Computed values

vdW-DF-cx gives Ir4HgGa3 (space group P4/mmm) a volume per atom of 14.7 Å3/atom.
r²SCAN predicts that the (0001) surface of hexagonal HoScB4 (space group P6/mmm) has a surface energy γ of 2.84 J m⁻².
r2SCAN+rVV10 predicts that monoclinic C19H13N5O2 (space group Cc) has a N 2p orbital occupancy per atom of 3.5 and a band center ε_2p − E_VBM of occupied N states of -3.85 eV.
GGA-PBEsol predicts that monoclinic Ag2Ga2GeO6 (space group C2/m) has a wavenumber of the lowest-lying optical phonon at the Brillouin zone centre (negative if imaginary) of 69.94 cm^-1.
r²SCAN gives tetragonal silver(I) sulfate (space group I-42m) an elastic tensor component C11 of 114 GPa, an elastic tensor component C12 of 73.2 GPa, an elastic tensor component C13 of 35.9 GPa, an elastic tensor component C33 of 35.2 GPa, an elastic tensor component C44 of 6.3 GPa and an elastic tensor component C66 of 11.1 GPa.
r²SCAN predicts that orthorhombic Na3OsN3 (space group Cmcm) has a calculated direct band gap with SOC of 2.28 eV.
r2SCAN+rVV10 predicts that CoVSe4 (space group Cm) (remark: metallic, and in good metals electrons carry most of the heat) has a K/μ of 1.90, a longitudinal sound velocity of 3.61 km s⁻¹, a shear wave velocity of 2.01 km s⁻¹, an average elastic wave velocity vm of 2.24 km s⁻¹, a Debye temperature (ΘD) of 248 K and a minimum lattice thermal conductivity of 0.59 W m⁻¹ K⁻¹.
r²SCAN gives tetragonal ZrAg2Zn (space group P4mm) a ΔHf of -0.08 eV/atom.
r2SCAN+U shifted to the HSE06 gap gives rhombohedral Ni5Sb(PO4)6 (space group R3) a n(0) of 2.46, a high-frequency relative permittivity of 6.06, an index of refraction at 589 nm of 1.55, a long-wavelength refractive-index anisotropy of 0.308, an optical birefringence at 589 nm of 0.588 and a direct absorption onset at α = 1 μm⁻¹ of 0.99 eV.
r²SCAN gives hexagonal Mn2Cu3Ge (space group P6_3/mmc) a Ge 4p orbital occupancy per atom of 3.7 and an occupied Ge 4p band center relative to the Fermi level of -4.14 eV.
r²SCAN gives monoclinic PbNpBO6 (space group C2) a valence-band separation Ev1 − Ev2 of 0.60 eV.
HSE12s gives orthorhombic KInSe (space group Cmcm) a wavenumber of the lowest-lying optical phonon at the Brillouin zone centre (negative if imaginary) of -41.32 cm^-1.